DFT results

Calculations on ordered Ge0.75Sn0.25 (space group P-4m2, No. 115) with PET-OMAD-S (machine-learned potential) (remark: without LO-TO splitting) yield a top optical phonon of 255 cm-1. Calculations on Ti6VC (space group R3m, No. 160) with r2SCAN meta-GGA yield a volume of 15.3 Å³/atom. Calculations on Si: silicon with 1 As and 1 C added, and 3 Si removed, structure 323f51 with PBEsol yield an energy from the start of -0.24 eV. Calculations on MgCu2CdSb2 (space group P-4m2) with r2SCAN meta-GGA yield a resistivity at 300 K of a square wire 8 nm wide in r2SCAN of 42.5 μΩ cm.